Computed values

## hexagonal magnesium nickel silicide MgNi<sub>3</sub>Si<sub>2</sub> [P6<sub>3</sub>/mmc]
phonons alone in PBEsol, at 300 K results
electron mean free path λ (300 K): 12.3 nm